Computed values

r2SCAN predicts that L12 Fe3Ga has a root-mean-square displacement of Fe along one axis at 298 K of 0.070 angstrom and a root-mean-square displacement of Ga along one axis at 298 K of 0.069 angstrom.
r2SCAN+U gives PdCr2O6 in Pnnm, #58 a root-mean-square displacement of Pd along one axis at 298 K of 0.051 angstrom, a root-mean-square displacement of Cr along one axis at 298 K of 0.056 angstrom and a root-mean-square displacement of O along one axis at 298 K of 0.068 angstrom.
r2SCAN gives scheelite-type strontium chromate(VI) a root-mean-square displacement of Sr along one axis at 298 K of 0.098 angstrom, a root-mean-square displacement of Cr along one axis at 298 K of 0.086 angstrom and a root-mean-square displacement of O along one axis at 298 K of 0.116 angstrom.